Simulation summary

La2C2Te [C2/c] by r2SCAN+rVV10 => surface energy of the lowest termination of the easiest face 0.65 J/m², work function of the lowest termination of the easiest face 2.79 eV
BaRh<sub>2</sub>Ge<sub>2</sub> [I4/mmm] by r²SCAN => surface energy of the lowest termination of the easiest face 0.54 J/m², work function of the lowest termination of the easiest face 2.36 eV